compound, space group, functional, result
Zn3PbTe4, P-43m, HSE06, unit cell volume (8 atoms) 267.1 Å³; volume per atom 33.39 Å³
silver aluminate, #194, WC, unit cell volume (8 atoms) 88.80 Å³
BNH₂, #160, r2SCAN, "unit-cell volume (hexagonal axes, Z = 3) 78.72 Å³"
TaNbRu4Ni2, I4/mmm, SevenNet-0 (machine-learned potential), volume of the conventional unit cell 226.3 Å³; number of formula units Z 2
CoPd₅, #65, PET-OMat-S (machine-learned potential), conventional cell volume 176.5 Å³; number of formula units Z 2; volume per atom 14.71 Å³
K₂Cu₂Cl₃Br₃, #8, PET-OMat-S (machine-learned potential), cell volume (20 atoms) 557.1 Å³
CaAg5In, I-4m2, PBEsol, unit-cell volume 273.8 Å³; number of atoms in the cell 14; volume per atom 19.56 Å³
Ge₃MoO₆, #148, r2SCAN+U, "volume of the unit cell (hexagonal axes, 60 atoms) 926.4 Å³"
GaInAl2O6, P-3m1, MACE-MPA-0 (machine-learned potential), volume of the unit cell 105.3 Å³; number of formula units Z 1
ZnAl₄Sb₄S, #160, r2SCAN, "cell volume V (hexagonal axes, 30 atoms) 830.1 Å³; volume per atom 27.67 Å³"
ZrTi₃NbN₅, #107, rev-vdW-DF2, cell volume (20 atoms) 208.4 Å³; volume per atom 10.42 Å³
ordered Ga₀.₇₅In₀.₂₅Sb, #215, rSCAN, unit cell volume (8 atoms) 242.5 Å³